First-principles data

Sr2Ag2ZrS5(010) surface [#12], 7.7-Å-thick slab by optB88-vdW => E_surf 0.73 J/m²